- Rb3MgCl5 (I4/mcm): r2SCAN+rVV10 minimum Mg–Cl interatomic distance 2.31 Å, minimum Rb–Cl interatomic distance 3.21 Å
- YAgZn2 (Cmcm): DFT (r2SCAN) closest Zn–Zn contact distance 2.51 Å, minimum Ag–Zn interatomic distance 2.73 Å, minimum Y–Ag interatomic distance 2.99 Å
- Y4BiTe3 (Cmmm): r2SCAN+rVV10 minimum Y–Te interatomic distance 3.08 Å, minimum Y–Bi interatomic distance 3.09 Å
- NaCe5Te8 (I-4): r2SCAN+rVV10 minimum Ce–Te interatomic distance 3.20 Å, minimum Na–Te interatomic distance 3.21 Å
- Ca3UPu2N6 (C2/m): DFT (r2SCAN) minimum U–N interatomic distance 2.30 Å, minimum Pu–N interatomic distance 2.41 Å, minimum Ca–N interatomic distance 2.54 Å
- EuAtCl (Pnma): r2SCAN+rVV10 minimum Eu–Cl interatomic distance 2.96 Å, minimum Eu–At interatomic distance 3.48 Å
- Sr2Ni4GeSi (P-3m1): DFT (r2SCAN) minimum Ni–Si interatomic distance 2.36 Å, minimum Ni–Ge interatomic distance 2.37 Å, minimum Sr–Ni interatomic distance 2.94 Å
- K2HgAuCl6 (C2/m): r2SCAN+rVV10 minimum Hg–Cl interatomic distance 2.35 Å, minimum Au–Cl interatomic distance 2.43 Å, minimum K–Cl interatomic distance 3.14 Å
- MgRu2O6 (P-31m): DFT (r2SCAN) minimum Ru–O interatomic distance 1.94 Å, minimum Mg–O interatomic distance 2.13 Å
- La6IrP2Se3 (C2/m): r2SCAN+rVV10 minimum La–Ir interatomic distance 2.86 Å, minimum La–P interatomic distance 2.95 Å, minimum La–Se interatomic distance 3.09 Å
- Y3Tl5 (Cmcm): DFT (r2SCAN) minimum Y–Tl interatomic distance 3.09 Å, closest Tl–Tl contact distance 3.12 Å
- Ca3ThPu2N6 (C2/m): DFT (r2SCAN) minimum Pu–N interatomic distance 2.37 Å, minimum Th–N interatomic distance 2.45 Å, minimum Ca–N interatomic distance 2.52 Å
- Rb (Fm-3m): DFT (r2SCAN) closest Rb–Rb contact distance 5.13 Å
- ErNiSi2 (Cmcm): DFT (r2SCAN) minimum Ni–Si interatomic distance 2.24 Å, minimum Er–Si interatomic distance 2.98 Å
- CsYP2Se7 (C2): r2SCAN+rVV10 minimum P–Se interatomic distance 2.18 Å, minimum Y–Se interatomic distance 2.85 Å, minimum Cs–Se interatomic distance 3.66 Å
- La8IrGe2 (C2/m): DFT (r2SCAN) minimum La–Ir interatomic distance 2.85 Å, minimum La–Ge interatomic distance 3.13 Å